PBEsol run on CuTiF6 (space group #225) (remark: without LO-TO splitting) finished: highest-frequency Γ mode without LO–TO splitting = 655 cm^-1
PBEsol run on ScTiPt4Al2 (space group #123), in the unit cell of ScTiNi4Al2 (remark: without LO-TO splitting) finished: highest-frequency Γ mode without LO–TO splitting = 429 cm^-1
PET-OMat-S (machine-learned potential) run on ordered Mg0.8Zn0.2Te (space group #119) (remark: without LO-TO splitting) finished: highest-frequency Γ mode without LO–TO splitting = 282 cm^-1
r2SCAN run on Ca2WN3 (space group #2) (remark: without LO-TO splitting) finished: highest-frequency Γ mode without LO–TO splitting = 930 cm^-1
r2SCAN run on Gd2IrO6 (space group P212121) (remark: without LO-TO splitting) finished: highest-frequency Γ mode without LO–TO splitting = 750 cm^-1
r2SCAN run on HfTa2WO10 (space group #99), under +3.6% shear between [110] and [001] (remark: without LO-TO splitting) finished: highest-frequency Γ mode without LO–TO splitting = 1033 cm^-1
PET-MAD-S 1.6+D3(BJ) (machine-learned potential) run on PbCdBr2I2 (space group #12) (remark: without LO-TO splitting) finished: highest-frequency Γ mode without LO–TO splitting = 139 cm^-1
HSE06 run on Mg3Be2N3F (space group P21/m) (remark: without LO-TO splitting) finished: highest-frequency Γ mode without LO–TO splitting = 951 cm^-1
PET-MAD-S 1.6 (machine-learned potential) run on K2CdHgSb2 (space group P-6m2) (remark: without LO-TO splitting) finished: highest-frequency Γ mode without LO–TO splitting = 164 cm^-1
r2SCAN+U run on Cr2O(PO4) (space group #15) (remark: without LO-TO splitting) finished: highest-frequency Γ mode without LO–TO splitting = 1104 cm^-1
r2SCAN run on La2AlN3 (space group C2/c) (remark: without LO-TO splitting) finished: highest-frequency Γ mode without LO–TO splitting = 874 cm^-1
r2SCAN run on BeZn5S4Se2 (space group #156) (remark: without LO-TO splitting) finished: highest-frequency Γ mode without LO–TO splitting = 587 cm^-1